Calculated properties

We ran r2SCAN meta-GGA on Mg2LaCuP3 [P63/mmc] and found that its energy of formation is -0.83 eV/atom.

We ran WC on CuZn7 [R-3m] and found that its density of states within about 0.2 eV of the Fermi level is 0.303 states/eV per atom.

When Pd2CuZn8 [P-1] is calculated with r2SCAN meta-GGA, the field gradient Vzz (Cu) is -2.63 ×10²¹ V/m², the field gradient's asymmetry (Cu) is 0.49, the quadrupole coupling size (Cu) is 14.0 MHz and the highest NQR line (Cu) is 7.27 MHz.

When Cs3Ru2OCl10 [I4/mmm] is calculated with r2SCAN+rVV10, the field gradient Vzz (Ru) is 3.09 ×10²¹ V/m², the field gradient's asymmetry (Ru) is 0.00, the quadrupole coupling size (Ru) is 34.4 MHz, the highest NQR line (Ru) is 10.3 MHz, the field gradient Vzz (O) is 3.85 ×10²¹ V/m² and the field gradient's asymmetry (O) is 0.00.